1. Yb2Cu3(TeO3)4Cl4 (P-1): r2SCAN+rVV10 magnetic moment 0.00 μB/formula unit